SevenNet-0 (machine-learned potential) run on LiBaF3 (space group Pm-3m, #221) finished: unit-cell volume = 66.95 Å³, number of atoms in the cell = 5, volume per atom = 13.39 Å³
PBEsol run on SiC (space group P-6m2) finished: unit cell volume (Z = 1) = 17.86 Å³, volume per atom = 8.929 Å³
r2SCAN run on Ca3Ru (space group R-3m, #166) finished: unit-cell volume (hexagonal axes, 48 atoms) = 1734 Å³
PBEsol run on La3YC8 (space group Immm) finished: unit cell volume (24 atoms) = 378.1 Å³
LAK run on body-centered cubic Ta finished: cell volume V (2 atoms) = 38.02 Å³, volume per atom = 19.01 Å³
r2SCAN run on LaNb3O9 (space group Cmcm, #63) finished: unit cell volume (Z = 4) = 699.4 Å³
r2SCAN run on MoCo4Ni15 (space group P4/mmm, #123) finished: unit-cell volume (20 atoms) = 217.2 Å³, volume per atom = 10.86 Å³
LDA run on SrGa6 (space group Pm-3m, #221) finished: conventional cell volume = 201.3 Å³, number of atoms in the cell = 7
PBEsol run on Cu2ZnGa2Se2S3 (space group Cm, #8) finished: unit cell volume = 394.5 Å³, number of atoms in the cell = 20, volume per atom = 19.72 Å³
rev-vdW-DF2 run on SnGeS2 (space group R3m, #160) finished: cell volume V (hexagonal axes) = 278.0 Å³, number of formula units Z = 3, volume per atom = 23.17 Å³
r2SCAN run on In2W2O5 (space group P2_1, #4) finished: volume of the unit cell (36 atoms) = 541.8 Å³
HISS run on IrCo2AgAl4 (space group R-3m, #166) (remark: doubtful: the cells may be in different spin or electronic states, so their differences needn't come from the stated change) finished: volume of the conventional unit cell (hexagonal axes) = 307.3 Å³, number of atoms in the cell = 24
r2SCAN run on AgAuCdSiS4 (space group I-4, #82) finished: volume of the conventional unit cell (16 atoms) = 352.7 Å³
r2SCAN run on La2ThGa (space group Cmcm, #63) finished: cell volume V (Z = 4) = 498.9 Å³
r2SCAN run on K5Sb2P2 (space group C2/m) finished: volume of the unit cell = 623.9 Å³, number of formula units Z = 2, volume per atom = 34.66 Å³
r²SCAN+rVV10 run on Mn3Fe5 (space group R32, #155) finished: unit cell volume (hexagonal axes) = 312.6 Å³, number of atoms in the cell = 24
HSE12+SOC run on AuAg2Sn (space group P4/mmm, #123) finished: unit cell volume (Z = 1) = 75.90 Å³, volume per atom = 18.98 Å³
HSE06 run on CsRbAgBi (space group Ama2, #40) finished: unit cell volume (Z = 4) = 690.1 Å³
GFN1-xTB (tight binding) run on ZrWS2 (space group Pmm2, #25) (remark: doubtful: it relaxed to a cell whose proportions differ from the given one's by over 8%) finished: volume of the unit cell (Z = 1) = 73.04 Å³
r2SCAN run on La2H4Se (space group P-3m1, #164) finished: unit cell volume = 106.4 Å³, number of atoms in the cell = 7
r2SCAN run on Ni2In (space group Fd-3m, #227) finished: volume of the conventional unit cell = 326.3 Å³, number of formula units Z = 8
HISS run on NaInS (space group Cmcm, #63) finished: volume of the unit cell (Z = 4) = 301.1 Å³, volume per atom = 25.09 Å³
PET-OMAD-S (machine-learned potential) run on PbSn2Se3 (space group P-3m1, #164) finished: unit cell volume (Z = 1) = 162.0 Å³
HSE06 run on C14 Be2W (space group P6_3/mmc, #194) finished: unit cell volume (Z = 4) = 123.9 Å³, volume per atom = 10.32 Å³